At the r2SCAN+rVV10 level, wurtzite zinc telluride [No. 186] shows a relative energy of the rock-salt structure of 294 meV per atom.